Computed values

Task: estimate the r2SCAN result for thortveitite-type Sc2Ge2O7.
Answer: electron mass 8° off the a-axis 1.7 mₑ, me* along b 3.4 mₑ and electron effective mass me* at 8° from the (001) normal 3.5 mₑ

Task: estimate the r2SCAN+U result for FeTi3Sb2P6O24 in R3.
Answer: magnitude of ms(Fe) with SOC 3.40 μ_B and total ms (with SOC) 6.00 μB per formula unit

Q: What does LDA (VWN) give for V2Si in I4/mcm (fixed Mo2Si cell)?
A: The calculated E_gap is 0.00 eV.

Task: estimate the r2SCAN result for Ba8Si6Bi in Pbcn.
Answer: number of electrons in occupied 5p states per Ba atom 6.0, centre of gravity of the occupied Ba 5p states with respect to the Fermi energy -14.34 eV, number of electrons in occupied 3p states per Si atom 3.6, number of electrons in occupied 6s states per Bi atom 1.9, centre of gravity of the occupied Bi 6s states with respect to the Fermi energy -10.42 eV and number of electrons in occupied 6p states per Bi atom 4.9